Simulation summary

At the r2SCAN+rVV10 level, tetragonal Sr5PoSe4 (I4/m) shows a unit-cell volume (20 atoms) of 644.4 Å³ and a volume per atom of 32.22 Å³.
According to r2SCAN+rVV10, cubic RbKSe (F-43m) has a unit cell volume of 478.0 Å³ and a number of formula units Z of 4.
At the r2SCAN meta-GGA level, monoclinic MgZn4SeS2Te2 (Cm) shows a cell volume V of 486.1 Å³, a number of formula units Z of 2 and a volume per atom of 24.30 Å³.
According to DFT (PBEsol), monoclinic WSnGe2O8 (P2/m) has a cell volume V (12 atoms) of 128.2 Å³.
According to r2SCAN meta-GGA, orthorhombic Mg6ScHf5N12 (F222) has a volume of the unit cell of 1066 Å³, a number of atoms in the cell of 96 and a volume per atom of 11.10 Å³.
According to DFT-LDA, rhombohedral MgHg6Se5Te2 (R3m) has a volume of the conventional unit cell (hexagonal axes) of 1239 Å³ and a number of formula units Z of 3.
At the PET-OMAD-S (machine-learned potential) level, ZnWO4 (I41/a) shows a volume of the conventional unit cell of 263.0 Å³ and a number of formula units Z of 4.
At the PET-OMAD-S (machine-learned potential) level, V2CSi (R-3m) shows a cell volume V (hexagonal axes, 12 atoms) of 134.4 Å³.
According to PET-OMAD-S (machine-learned potential), Hf2GaN (P63/mmc) has a cell volume V of 121.3 Å³ and a number of formula units Z of 2.
At the DFT (PBEsol) level, monoclinic TaZrCoSi2 (C2/m) shows a unit cell volume (20 atoms) of 293.6 Å³.
According to revPBE+D3, Ti2CS (P63/mmc) has a conventional cell volume (Z = 2) of 94.56 Å³.
According to MACE-MPA-0 (machine-learned potential), Sc2NO (C2/c) has a unit cell volume of 359.8 Å³, a number of formula units Z of 8 and a volume per atom of 11.24 Å³.
At the PBE+D3 level, chalcopyrite CuGaSe2 shows a conventional cell volume (Z = 4) of 353.7 Å³.
According to DFT (PBEsol), trigonal Ti4In2CO (P-3m1) has a conventional cell volume (8 atoms) of 114.8 Å³.
According to r2SCAN meta-GGA, tetragonal TiTe4 (P4/mcc) has a cell volume (Z = 2) of 302.8 Å³.
At the r2SCAN+D3(BJ)-ATM level, trigonal LiIrO2 (P-3m1) shows a volume of the unit cell (4 atoms) of 40.70 Å³ and a volume per atom of 10.17 Å³.